First-principles data

Y3NiPt2Zn3 (P-62m) / r2SCAN / electron-phonon coupling strength: 0.60 / partial λ of the lowest three phonon branches relative to λ_tot: 23 % / superconducting T_c: 2.0 K / T_c^aniso: 2.0 K / McMillan T_c: 2.2 K / Tc (Allen-Dynes): 2.2 K
AuIn2 (Fm-3m) / r2SCAN / electron-phonon coupling strength: 0.41 / partial λ of the lowest three phonon branches relative to λ_tot: 53 % / superconducting T_c: 0.16 K / T_c^aniso: 0.17 K / McMillan T_c: 0.20 K / Tc (Allen-Dynes): 0.21 K [lab value: superconducting temperature 0.20402 K (mean of repeated cooldowns, CMN magnetic thermometry)]
CaTaIr₂Al (I-4m2, tetragonal) / PBEsol+SOC / electron-phonon coupling strength: 0.36 / partial λ of the lowest three phonon branches relative to λ_tot: 50 % / superconducting T_c: 0.00 K / T_c^aniso: 0.00 K / Sommerfeld constant γ including the electron-phonon factor (1 + λ): 9.1 mJ/(K² mol of formula units) / spin-summed Fermi-level DOS: 0.57 per eV per atom
MgPt3 (Pm-3m) / PBEsol+SOC / electron-phonon coupling strength: 0.49 / partial λ of the lowest three phonon branches relative to λ_tot: 33 % / superconducting T_c: 0.98 K / T_c^aniso: 1.2 K / McMillan T_c: 1.1 K / Tc (Allen-Dynes): 1.1 K
Pr₃Zn₁₁ (Immm, orthorhombic) / r2SCAN / electron-phonon coupling strength: 0.58 / partial λ of the lowest three phonon branches relative to λ_tot: 30 % / superconducting critical temperature T_c in the absence of 4f moments: 1.3 K / anisotropic superconducting T_c neglecting 4f magnetic moments: 1.4 K / McMillan superconducting critical temperature in the absence of 4f moments: 1.5 K / Allen–Dynes T_c neglecting 4f magnetic moments: 1.6 K
La2PtAuAl6 (P4mm) / r2SCAN / electron-phonon coupling strength: 0.42 / partial λ of the lowest three phonon branches relative to λ_tot: 16 % / superconducting T_c: 0.40 K / T_c^aniso: 0.48 K / McMillan T_c: 0.49 K / Tc (Allen-Dynes): 0.50 K
Ba₃Al₂Sn₂ (Immm, orthorhombic) / PBEsol+SOC / electron-phonon coupling strength: 0.32 / partial λ of the lowest three phonon branches relative to λ_tot: 14 % / superconducting T_c: 0.00 K / T_c^aniso: 0.00 K / Sommerfeld constant γ including the electron-phonon factor (1 + λ): 9.0 mJ/(K² mol of formula units) / spin-summed Fermi-level DOS: 0.42 per eV per atom
BaRhIn₂ (Cmcm, orthorhombic) / r2SCAN / electron-phonon coupling strength: 0.38 / partial λ of the lowest three phonon branches relative to λ_tot: 26 % / superconducting T_c: 0.11 K / T_c^aniso: 0.14 K / McMillan T_c: 0.13 K / Tc (Allen-Dynes): 0.13 K
zirconium tin carbide MAX phase (P6₃/mmc, hexagonal) / PBEsol+SOC / electron-phonon coupling strength: 0.45 / partial λ of the lowest three phonon branches relative to λ_tot: 18 % / superconducting T_c: 0.89 K / T_c^aniso: 1.9 K / McMillan T_c: 1.1 K / Tc (Allen-Dynes): 1.1 K
Ca₂Pt₃Si (R-3m, rhombohedral) / PBEsol+SOC / electron-phonon coupling strength: 0.42 / partial λ of the lowest three phonon branches relative to λ_tot: 26 % / superconducting T_c: 0.40 K / T_c^aniso: 0.54 K / McMillan T_c: 0.47 K / Tc (Allen-Dynes): 0.48 K
Y2RuAl4Ge2 (I4/mmm) / r2SCAN / electron-phonon coupling strength: 0.40 / partial λ of the lowest three phonon branches relative to λ_tot: 16 % / superconducting T_c: 0.38 K / T_c^aniso: 0.69 K / McMillan T_c: 0.44 K / Tc (Allen-Dynes): 0.45 K
Ni₂HfSb (P6₃/mmc, hexagonal) / r2SCAN / electron-phonon coupling strength: 0.48 / partial λ of the lowest three phonon branches relative to λ_tot: 31 % / superconducting T_c: 0.84 K / T_c^aniso: 1.1 K / McMillan T_c: 0.94 K / Tc (Allen-Dynes): 0.96 K
Fe8Ni (I4/mmm) / PBEsol / electron-phonon coupling strength in the minority spin channel: 0.56 / spin-resolved λ_tr for the minority channel: 0.63
cubic perovskite strontium ferrate(IV) (Pm-3m, cubic) / PBEsol / electron-phonon coupling strength in the minority spin channel: 0.29 / spin-resolved λ_tr for the minority channel: 0.36
TbRhSn (P-62m) / r2SCAN / electron-phonon coupling strength: 0.68 / partial λ of the lowest three phonon branches relative to λ_tot: 51 % / superconducting critical temperature T_c in the absence of 4f moments: 1.5 K / anisotropic superconducting T_c neglecting 4f magnetic moments: 3.3 K / McMillan superconducting critical temperature in the absence of 4f moments: 1.8 K / Allen–Dynes T_c neglecting 4f magnetic moments: 1.9 K
Ni2PdSb6 (P-31m) / r2SCAN / electron-phonon coupling strength: 0.24 / partial λ of the lowest three phonon branches relative to λ_tot: 27 % / superconducting T_c: 0.00 K / T_c^aniso: 0.00 K / Sommerfeld constant γ including the electron-phonon factor (1 + λ): 9.6 mJ/(K² mol of formula units) / spin-summed Fermi-level DOS: 0.36 per eV per atom
Y₃Ag₂Al₉ (Immm, orthorhombic) / r2SCAN / electron-phonon coupling strength: 0.26 / partial λ of the lowest three phonon branches relative to λ_tot: 21 % / superconducting T_c: 0.00 K / T_c^aniso: 0.00 K / Sommerfeld constant γ including the electron-phonon factor (1 + λ): 11 mJ/(K² mol of formula units) / spin-summed Fermi-level DOS: 0.28 per eV per atom
Ta₂N (ditantalum nitride) (P-31m, trigonal) / PBEsol+SOC / electron-phonon coupling strength: 0.39 / partial λ of the lowest three phonon branches relative to λ_tot: 34 % / superconducting T_c: 0.25 K / T_c^aniso: 0.29 K / McMillan T_c: 0.27 K / Tc (Allen-Dynes): 0.28 K
Sc₅As₄Se (Immm, orthorhombic) / r2SCAN / electron-phonon coupling strength: 0.15 / partial λ of the lowest three phonon branches relative to λ_tot: 6 % / superconducting T_c: 0.00 K / T_c^aniso: 0.00 K / Sommerfeld constant γ including the electron-phonon factor (1 + λ): 5.6 mJ/(K² mol of formula units) / spin-summed Fermi-level DOS: 0.21 per eV per atom
MgPd₂ (Pnma, orthorhombic) / r2SCAN / electron-phonon coupling strength: 0.09 / partial λ of the lowest three phonon branches relative to λ_tot: 21 % / superconducting T_c: 0.00 K / T_c^aniso: 0.00 K / Sommerfeld constant γ including the electron-phonon factor (1 + λ): 1.6 mJ/(K² mol of formula units) / spin-summed Fermi-level DOS: 0.20 per eV per atom
Hf₅Ge₃ (P6₃/mcm, hexagonal) / PBEsol+SOC / electron-phonon coupling strength: 0.25 / partial λ of the lowest three phonon branches relative to λ_tot: 9 % / superconducting T_c: 0.00 K / T_c^aniso: 0.00 K / Sommerfeld constant γ including the electron-phonon factor (1 + λ): 8.8 mJ/(K² mol of formula units) / spin-summed Fermi-level DOS: 0.37 per eV per atom
Mn₃B₂ (P4/mbm, tetragonal) / PBEsol / electron-phonon coupling strength in the minority spin channel: 0.47 / spin-resolved λ_tr for the minority channel: 0.47
LaPdAu₄ (P-6m2, hexagonal) / r2SCAN / electron-phonon coupling strength: 0.65 / partial λ of the lowest three phonon branches relative to λ_tot: 59 % / superconducting T_c: 0.99 K / T_c^aniso: 1.1 K / McMillan T_c: 1.2 K / Tc (Allen-Dynes): 1.2 K
LaPdPb (P-62m, hexagonal) / PBEsol+SOC / electron-phonon coupling strength: 0.19 / partial λ of the lowest three phonon branches relative to λ_tot: 19 % / superconducting T_c: 0.00 K / T_c^aniso: 0.00 K / Sommerfeld constant γ including the electron-phonon factor (1 + λ): 2.6 mJ/(K² mol of formula units) / spin-summed Fermi-level DOS: 0.31 per eV per atom